{"formula": "SrSb2O4", "sg": "C2/m", "xc": "rVV10", "formation energy [eV per atom]": -2.01}
{"formula": "TaNb2Tc3", "sg": "P4/mmm", "xc": "DFT (r2SCAN)", "plasma frequency [eV]": 5.52, "rms Fermi velocity [×10⁵ m/s]": 8.55, "resistivity times mean free path [×10⁻¹⁶ Ω m²]": 14.1, "lowest plasma frequency [eV]": 5.37, "highest plasma frequency [eV]": 5.60, "resistivity times mean free path along best axis [×10⁻¹⁶ Ω m²]": 13.9}
{"formula": "Y5Au2Sb", "sg": "I4/mcm", "xc": "DFT (r2SCAN)", "resistivity times mean free path along worst axis [×10⁻¹⁶ Ω m²]": 32.5}
{"formula": "Cs3Nb2Br9", "sg": "P63/mmc", "xc": "r2SCAN+rVV10", "rms displacement at 298 K (Cs, c) [Å]": 0.150, "rms displacement at 298 K (Cs, perpendicular to c) [Å]": 0.173, "rms displacement at 298 K (Nb, c) [Å]": 0.117, "rms displacement at 298 K (Nb, perpendicular to c) [Å]": 0.119, "rms displacement at 298 K (Br, c) [Å]": 0.142, "rms displacement at 298 K (Br, perpendicular to c) [Å]": 0.155}
{"formula": "Ta2Ir2InSb", "sg": "I-42d", "case": "at 600 K", "xc": "DFT (r2SCAN)", "lattice thermal conductivity within one 100 nm grain (a) [W/(m K)]": 5.4, "lattice thermal conductivity within one 100 nm grain (b) [W/(m K)]": 5.4, "lattice thermal conductivity within one 100 nm grain (c) [W/(m K)]": 4.9}
{"formula": "FrB3H8", "sg": "Cmcm", "xc": "hybrid DFT (HSE06)", "computed band gap [eV]": 7.11}
{"formula": "AgInF4", "sg": "P21/c", "xc": "DFT (r2SCAN)", "electron Frohlich coupling": 5.11, "electron polaron binding [meV]": 144, "electron polaron mass [m_e]": 1.9, "hole Frohlich coupling": 16.6, "mean longitudinal polar phonon [meV]": 26}
{"formula": "Rb3PaU2Te6", "sg": "C2/m", "xc": "r2SCAN+rVV10", "states at Fermi level with spin-orbit coupling [per eV per atom]": 0.35}
{"formula": "C4H12N12Na2O6", "sg": "C2/m", "case": "CB electrons", "xc": "r2SCAN with spin–orbit coupling", "remark": "The electrons are so heavy that they may hop rather than move in bands, which the calculation assumes", "highest power factor over relaxation time (300 K) [×10¹⁰ W/(m K² s)]": 0.60, "highest power factor over relaxation time (600 K) [×10¹⁰ W/(m K² s)]": 0.31, "highest power factor over relaxation time (900 K) [×10¹⁰ W/(m K² s)]": 0.21}
{"formula": "LaSc0.125In0.875O3", "sg": "Pnma", "case": "random mixed crystal", "xc": "DFT (r2SCAN)", "formation energy [eV per atom]": -2.93}
{"formula": "monolayer BiBrTe stacked on monolayer BiTeBr", "xc": "r2SCAN+rVV10", "binding energy [meV/Å²]": 10.10, "spacing [Å]": 3.584, "interface dipole [eV]": -0.032}
{"formula": "La-terminated La2SiO5 (010)–Cr (110) interface", "xc": "r2SCAN+rVV10", "spacing [Å]": 1.38}
{"formula": "AuInAg2", "sg": "P4mm", "case": "on the lattice of AuInSn2", "xc": "DFT (PBEsol)", "remark": "doubtful", "mean Fermi velocity [10⁵ m/s]": 8.035}
{"formula": "Hf2TaNbGe2", "sg": "Immm", "xc": "DFT (r2SCAN)", "electrons per atom (filled shells, Hf 5d)": 3.1, "band centre from the Fermi level (filled shells, Hf 5d) [eV]": -2.10, "electrons per atom (filled shells, Ta 5d)": 4.0, "band centre from the Fermi level (filled shells, Ta 5d) [eV]": -2.21, "electrons per atom (filled shells, Nb 4d)": 4.4, "band centre from the Fermi level (filled shells, Nb 4d) [eV]": -2.18}
{"formula": "CsRbK2Au2Sb2", "sg": "Pm", "case": "-1% biaxial strain in the (001) plane", "xc": "DFT (r2SCAN)", "remark": "without LO-TO splitting", "highest zone-center phonon [cm⁻¹]": 176}
{"formula": "CoAgSn2", "sg": "P-3m1", "case": "on the lattice of CoCuSn2", "xc": "DFT (r2SCAN)", "mean distance to the nearest neighbour [Å]": 2.532, "mean distance from the Ag site to its 8 nearest neighbours [Å]": 2.704}
{"formula": "Sc2MnCo2Al", "sg": "C2/m", "xc": "DFT (r2SCAN)", "remark": "doubtful: it includes the strain energy of another functional's geometry", "energy of mixing from Sc2Mn3Al and Sc2Co3Al in the R-3m structure [meV/atom]": -136.0}
{"formula": "CsGd2Ag3Te5", "sg": "Cmcm", "xc": "r2SCAN+rVV10", "highest mode slope [cm-1/GPa]": 3.6, "highest mode Gruneisen parameter": 0.90, "least Gruneisen parameter of modes from 50 cm-1": 0.9, "bulk modulus [GPa]": 38}
{"formula": "SrTiO3", "sg": "Imma", "case": "antisite titanium on the strontium sublattice", "xc": "r2SCAN with HSE06 band edges", "remark": "further charges may be stable; By its imaginary polar vibration the perfect crystal would distort at 0 K, and these numbers are for the undistorted form", "transition level above valence band (+2/+1) [eV]": 2.59}
{"formula": "TaVMoFe", "sg": "F-43m", "xc": "DFT (r2SCAN)", "absorption of a small sphere in water (400 to 700 nm) [μm²/μm³]": 9.7, "absorption of a small sphere in water (700 to 1350 nm) [μm²/μm³]": 3.5}
{"formula": "MgZrIrAl", "sg": "F-43m", "xc": "DFT (r2SCAN)", "largest shear thickness coupling k2 [%]": 4.8, "largest clamped film e31f [C/m²]": 1.28, "largest harvesting figure [GPa]": 5.2}
{"formula": "PbFCl-type LaSF", "case": "CB electrons", "xc": "r2SCAN with spin–orbit coupling", "Seebeck coefficient at 600 K (doping 1e+18 per cm³) [μV/K]": -503, "Seebeck coefficient at 600 K (doping 1e+19 per cm³) [μV/K]": -307, "Seebeck coefficient at 600 K (doping 1e+20 per cm³) [μV/K]": -131}
{"formula": "PbZr3O8", "sg": "I-42m", "case": "at 300 K", "xc": "DFT (r2SCAN)", "frequency below which heat is carried in 100 nm grains (50%) [cm-1]": 134, "frequency below which heat is carried in 100 nm grains (90%) [cm-1]": 433}
{"formula": "TiNi4Al5", "sg": "P4/mmm", "xc": "DFT (r2SCAN)", "shear modulus [GPa]": 82.1, "Young's modulus [GPa]": 210, "Poisson ratio": 0.28, "density [g/cm³]": 5.51, "hydrostatic bulk modulus [GPa]": 161, "universal anisotropy index": 1.7}